Computed values

DFT-r2SCAN gives Ba2AmTeO6 in R-3 an energy above the convex hull of 100 meV atom⁻¹, a cohesive energy (E_coh) of 5.07 eV atom⁻¹, a DOS at EF of 0.08 per eV per atom, a bare Sommerfeld coefficient of 2.0 mJ/(mol K²), a crystal density of 7.59 g/cm^3 and a spin-orbit-corrected formation energy per atom of -2.512 eV atom⁻¹.
PBEsol+DMFT gives ScIrCoIn (110) in F-43m (d_slab = 6.7 Å) a Sommerfeld coefficient of 13.788 mJ/(mol K²).
PBEsol+DMFT gives VSn3Se8 in P-3m1 (under biaxial strain of -2.25% in the (0001) plane) a Sommerfeld coefficient of 44.39 mJ/(mol K²).
PBEsol+DMFT gives TaCo5 in P-62m a Sommerfeld coefficient of 49.422 mJ/(mol K²).
DFT-r2SCAN predicts that MgHfAu2 in P4/mmm has an energy above the convex hull of 52 meV atom⁻¹, a cohesive energy (E_coh) of 4.27 eV atom⁻¹, a DOS at EF of 0.48 per eV per atom, a bare Sommerfeld coefficient of 4.52 mJ/(mol K²), a crystal density of 13.45 g/cm^3 and a spin-orbit-corrected formation energy per atom of -0.567 eV atom⁻¹.
DFT-r2SCAN gives TaV2Rh in P42/mmc an energy above the convex hull of 79 meV atom⁻¹, a cohesive energy (E_coh) of 5.97 eV atom⁻¹, a DOS at EF of 0.57 per eV per atom, a bare Sommerfeld coefficient of 5.36 mJ/(mol K²), a crystal density of 10.88 g/cm^3 and a spin-orbit-corrected formation energy per atom of -0.290 eV atom⁻¹.
DFT-r2SCAN gives BaLaAlO4 in P212121 a volume V at T = 300 K of 15.14 Å³/atom, a crystal density (300 K) of 5.75 g/cm^3, a B_static of 113 GPa, a K(T = 0 K) of 110 GPa, a K(T = 300 K) of 107 GPa and a heat capacity at constant pressure (T = 300 K) of 141.4 J/(mol K).
r²SCAN+rVV10 predicts that Ba6PdPt2 in P-31m has an energy above the convex hull of 4 meV atom⁻¹, a cohesive energy (E_coh) of 3.92 eV atom⁻¹, a DOS at EF of 0.46 per eV per atom, a bare Sommerfeld coefficient of 9.81 mJ/(mol K²), a crystal density of 5.45 g/cm^3 and a spin-orbit-corrected formation energy per atom of -0.549 eV atom⁻¹.
DFT-r2SCAN predicts that ScRu3Ga2 in P-3m1 has an energy above the convex hull of 0.0 meV atom⁻¹, a cohesive energy (E_coh) of 5.25 eV atom⁻¹, a DOS at EF of 0.69 per eV per atom, a bare Sommerfeld coefficient of 9.84 mJ/(mol K²) and a crystal density of 9.41 g/cm^3.
DFT-r2SCAN gives TaPd3Au in C2/m an energy above the convex hull of 80 meV atom⁻¹, a cohesive energy (E_coh) of 5.05 eV atom⁻¹, a DOS at EF of 0.40 per eV per atom, a bare Sommerfeld coefficient of 4.75 mJ/(mol K²), a crystal density of 14.45 g/cm^3 and a spin-orbit-corrected formation energy per atom of -0.323 eV atom⁻¹.
PBEsol+DMFT predicts that Co2Ni3 in I4/mmm has a Sommerfeld coefficient of 115.40 mJ/(mol K²).
r²SCAN+rVV10 gives Ba8As5O in I-4 an energy above the convex hull of 115 meV atom⁻¹, a cohesive energy (E_coh) of 4.04 eV atom⁻¹, a DOS at EF of 0.69 per eV per atom, a bare Sommerfeld coefficient of 22.8 mJ/(mol K²) and a crystal density of 5.29 g/cm^3.
DFT-r2SCAN predicts that bulk Pd2In has a volume change relative to the constituent elements of -11.69 %, a ΔfH of -166.74 kJ/mol, an energy relative to the lowest-energy decomposition products of -3.78 kJ/mol, an E-modulus of 103.900 GPa, a K of 145.9 GPa and a shear modulus (μ) of 37.6 GPa.
DFT-r2SCAN gives ErPt3 in Pm-3m a lattice vibrational entropy at 50 K of 20.8 J/(mol K), a lattice vibrational entropy at 100 K of 64.4 J/(mol K), a lattice vibrational entropy at 200 K of 125.2 J/(mol K), a lattice vibrational entropy at 298 K of 163.6 J/(mol K), a lattice vibrational entropy at 600 K of 232.4 J/(mol K) and a lattice vibrational entropy at 1000 K of 283.2 J/(mol K).
DFT-r2SCAN predicts that V2C in P-3m1 has a lattice vibrational entropy at 50 K of 0.9 J/(mol K), a lattice vibrational entropy at 100 K of 7.2 J/(mol K), a lattice vibrational entropy at 200 K of 27.3 J/(mol K), a lattice vibrational entropy at 298 K of 46.5 J/(mol K), a lattice vibrational entropy at 600 K of 89.7 J/(mol K) and a lattice vibrational entropy at 1000 K of 126.0 J/(mol K). In the lab, V2C (phase not stated) shows a standard entropy of 51 J/(mol K) (298 K).
r²SCAN+rVV10 predicts that Ti2CCl2 in R-3m has an energy above the convex hull of 0.0 meV atom⁻¹, a cohesive energy (E_coh) of 5.70 eV atom⁻¹, a DOS at EF of 0.31 per eV per atom, a bare Sommerfeld coefficient of 3.65 mJ/(mol K²) and a crystal density of 3.84 g/cm^3.
DFT-r2SCAN gives BaSr2CaZn in P4/mmm an energy above the convex hull of 69 meV atom⁻¹, a cohesive energy (E_coh) of 1.88 eV atom⁻¹, a DOS at EF of 0.69 per eV per atom, a bare Sommerfeld coefficient of 8.10 mJ/(mol K²) and a crystal density of 2.87 g/cm^3.
DFT-r2SCAN predicts that Ge3O4 in Pbam has a lattice vibrational entropy at 50 K of 9.1 J/(mol K), a lattice vibrational entropy at 100 K of 35.0 J/(mol K), a lattice vibrational entropy at 200 K of 91.0 J/(mol K), a lattice vibrational entropy at 298 K of 139.3 J/(mol K), a lattice vibrational entropy at 600 K of 245.7 J/(mol K) and a lattice vibrational entropy at 1000 K of 331.1 J/(mol K).
PBEsol+DMFT gives HfPd2P2 in P-3m1 a Sommerfeld coefficient of 7.590 mJ/(mol K²).
DFT-r2SCAN gives InSiP in R3m a lowest optical phonon frequency at Γ (imaginary shown as negative) of 50.71 cm^-1, an average linear thermal expansion coefficient at 300 K of 4.648 10⁻⁶/K, a linear thermal expansion coefficient perpendicular to the c axis at 300 K of 4.704 10⁻⁶/K, a CTE ∥ c at 300 K of 4.535 10⁻⁶/K, a Grüneisen constant γ at 300 K of 0.677 and a heat capacity at 300 K under constant pressure of 65.40 J/(mol K).
DFT-r2SCAN predicts that LaRhAl6 in P4/mmm has an energy above the convex hull of 17 meV atom⁻¹, a cohesive energy (E_coh) of 4.45 eV atom⁻¹, a DOS at EF of 0.28 per eV per atom, a bare Sommerfeld coefficient of 5.28 mJ/(mol K²) and a crystal density of 4.35 g/cm^3.
r²SCAN+rVV10 gives Rb3Ce3CdS8 in R-3m an energy above the convex hull of 59 meV atom⁻¹, a cohesive energy (E_coh) of 4.54 eV atom⁻¹, a DOS at EF of 0.92 per eV per atom, a bare Sommerfeld coefficient of 32.7 mJ/(mol K²) and a crystal density of 3.94 g/cm^3.
r²SCAN+U gives LiCuPu2O8 in Cmmm an energy above the convex hull of 155 meV atom⁻¹, a DOS at EF of 0.03 per eV per atom, a bare Sommerfeld coefficient of 1.0 mJ/(mol K²), a crystal density of 7.96 g/cm^3 and a N(EF) with SOC of 0.04 per eV per atom.
r²SCAN, harmonic predicts that TiP-type HfAs in P63/mmc has a r2SCAN first phonon gap ω_top/ω_bottom (no gap = 1) of 1.17, a zero-point energy (r2SCAN) of 29.2 meV atom⁻¹ and a vibrational entropy S_vib at 298 K (r2SCAN) of 70.8 J/(mol K).
r²SCAN+U gives CuCoO2 delafossite a CV,m at 50 K of 10.0 J/(mol K), a CV,m at 100 K of 25.6 J/(mol K), a CV,m at 200 K of 52.4 J/(mol K), a CV,m at 298 K of 70.4 J/(mol K), a CV,m at 600 K of 90.4 J/(mol K) and a CV,m at 1000 K of 96.0 J/(mol K).
DFT-r2SCAN gives Sc2NiSn6 in Cmmm an energy above the convex hull of 9 meV atom⁻¹, a cohesive energy (E_coh) of 3.95 eV atom⁻¹, a DOS at EF of 0.31 per eV per atom, a bare Sommerfeld coefficient of 6.66 mJ/(mol K²), a crystal density of 7.09 g/cm^3 and a spin-orbit-corrected formation energy per atom of -0.363 eV atom⁻¹.
DFT-r2SCAN predicts that Ca2InGa2 in Cmmm has an energy above the convex hull of 70 meV atom⁻¹, a cohesive energy (E_coh) of 2.97 eV atom⁻¹, a DOS at EF of 0.41 per eV per atom, a bare Sommerfeld coefficient of 4.80 mJ/(mol K²) and a crystal density of 4.56 g/cm^3.
DFT-r2SCAN gives Ni3In7:Pt,Ga (2 Pt_Ni per 6 Ni sites, 6 Ga_In per 14 In sites) (remark: it fails the test of stability) a volume change relative to the constituent elements of -9.35 %, a ΔfH of -0.315 eV/atom and an energy relative to the lowest-energy decomposition products of 0.081 eV/atom.
r²SCAN+U predicts that Ca3MgFe2(CO3)6 in P-1 has a lattice vibrational entropy at 50 K of 27 J/(mol K), a lattice vibrational entropy at 100 K of 123 J/(mol K), a lattice vibrational entropy at 200 K of 327 J/(mol K), a lattice vibrational entropy at 298 K of 495 J/(mol K), a lattice vibrational entropy at 600 K of 879 J/(mol K) and a lattice vibrational entropy at 1000 K of 1215 J/(mol K).
DFT-r2SCAN predicts that Sr2Zn7Al in P-4m2 has an energy above the convex hull of 18 meV atom⁻¹, a cohesive energy (E_coh) of 2.01 eV atom⁻¹, a DOS at EF of 0.45 per eV per atom, a bare Sommerfeld coefficient of 10.6 mJ/(mol K²) and a crystal density of 5.45 g/cm^3.
r²SCAN, quasi-harmonic to first order, at constant pressure, with the electrons' part, if any predicts that PtHfO4 in Imma has a r2SCAN-calculated heat capacity Cp at 300 K of 110.4 J/(mol K).
DFT-r2SCAN predicts that La3Ir2Cu2Si4 in Immm has an energy above the convex hull of 0.0 meV atom⁻¹, a cohesive energy (E_coh) of 5.66 eV atom⁻¹, a DOS at EF of 0.55 per eV per atom, a bare Sommerfeld coefficient of 14.3 mJ/(mol K²), a crystal density of 8.09 g/cm^3 and a spin-orbit-corrected formation energy per atom of -0.877 eV atom⁻¹.